{"formula": "MgCu2-type ZrW₂", "xc": "DFT (PBEsol)", "lowest optical phonon at the zone centre (negative if imaginary) [cm⁻¹]": 134.5, "mean linear thermal expansion coefficient at 300 K [10⁻⁶/K]": 4.585, "mean Grüneisen parameter at 300 K": 1.429, "heat capacity at constant pressure at 300 K [J/(mol K)]": 72.48, "entropy at 298.15 K [J/(mol K)]": 100.74}